| compound | symmetry | case | theory | remark | WF [eV] |
|---|---|---|---|---|---|
| (010) YCaO4 surface | Cm, no. 8 | 3.7 Å thick film | DFT (PBEsol) | - | 4.8 |
| (10-10) ordered Hf0.75Zr0.25N surface | P6_3/mmc, no. 194 | - | r2SCAN meta-GGA | - | 2.8 |
| (111) Ag8Ca19N7 surface | Fm-3m, no. 225 | Ca6Ag3 termination above 3 N | r2SCAN meta-GGA | - | 3.3 |
| (001) Ga2NiSc surface | Cmcm, no. 63 | 9.6 Å thick film | DFT (PBEsol) | - | 4.3 |
| (001) RhIr2 surface | I4_1/amd, no. 141 | 5.7 Å thick film | DFT (PBEsol) | - | 5.3 |
| YPdSi | Pmmn | (010) surface, ending in half a plane of Y over Pd, Si, Pd, Si, 2 Y, Si, Pd, Si, Pd and 2 Y | r2SCAN meta-GGA | - | 2.3 |
| Zr8O3N | C2/m | (11-1) surface, ending in 2 Zr over 2 O | r2SCAN meta-GGA | - | 3.4 |
| (001) W3CaO9 surface | P2_1/m, no. 11 | - | r2SCAN meta-GGA | - | 5.5 |
| Zr4NbC5 | I4/mmm | (101) surface, ending in half a plane of Zr over C, Zr, C, Zr, C and Nb | r2SCAN meta-GGA | - | 3.0 |
| (111) ZnGd3O surface | Pm-3m, no. 221 | Gd3Zn termination above O | r2SCAN meta-GGA | - | 3.5 |
| (001) Ti2CoS4 surface | C2/m, no. 12 | S termination above Ti | r2SCAN meta-GGA | - | 4.8 |
| (11-20) FeLaSi2 surface | R-3m, no. 166 | 3.9 Å thick film | v2-sregTM | - | 3.7 |
| NiP | Cmc21 | (110) surface, ending in Ni over P | r2SCAN meta-GGA | - | 4.8 |
| (110) AuVNb2 surface | P4/mmm, no. 123 | 9.1 Å thick film | DFT (PBEsol) | - | 4.5 |
| (100) Co2CsP2 surface | I4/mmm, no. 139 | 5.5 Å thick film | HSE06 hybrid DFT | - | 3.4 |
| (110) Sn2AuPd8 surface | C2/m, no. 12 | 7.8 Å thick film | SOGGA | - | 4.6 |
| (10-10) Co3LuB2 surface | P6/mmm, no. 191 | B termination above 2 Co | r2SCAN meta-GGA | - | 5.4 |
| Sr3Ca2As3 | P63/mcm | (11-20) surface | r2SCAN meta-GGA | - | 2.8 |
| (001) Co4Fe3 surface | I4/mmm, no. 139 | - | r2SCAN meta-GGA | - | 4.0 |
| (20-1) Bi4Mg2Ba3 surface | C2/m, no. 12 | - | r2SCAN+rVV10 | - | 2.6 |
| Ga6Te5Se | - | germanium on the gallium site (Ge_{Ga}) (site 2 of 6) in a sheet, 1 out of 18 | DFT (PBEsol) | doubtful | 4.2 |
| (0001) Al3RuSc2 surface | P6_3/mmc, no. 194 | Sc termination above Ru | r2SCAN meta-GGA | - | 3.8 |
| (001) Sc2YTe4 surface | C2/m, no. 12 | 19.2 Å thick film | r2SCAN+SOC | - | 4.7 |
| (100) A15 SnMo3 surface | - | Mo2Sn termination above Mo | r2SCAN meta-GGA | - | 4.5 |
| Nb3GaSi | Cmmm | (201) surface | r2SCAN meta-GGA | - | 4.4 |
| (10-11) Ni7La2 surface | R-3m, no. 166 | La termination above Ni, La and Ni | r2SCAN meta-GGA | - | 2.8 |
| (10-10) FeBa3Sb2O6 surface | P-3m1, no. 164 | 10.0 Å thick film | r2SCAN meta-GGA | not the ground state | 2.8 |
| HoCoSn | Pnma | (201) surface | r2SCAN meta-GGA | - | 3.8 |
| SrMg2Ag4 | - | (100) film, about 11 Å thick (on the ordered crystal's own axes) | DFT (PBEsol) | - | 4.0 |
| (312) Ga4V2Dy surface | I4/mmm, no. 139 | - | r2SCAN meta-GGA | - | 4.3 |
| In4Bi | C2/m | (010) surface, 7.0 Å film | DFT (PBEsol) | - | 4.0 |
| (101) Ti3Te surface | I-4, no. 82 | Te termination above Ti and Ti | r2SCAN meta-GGA | - | 3.7 |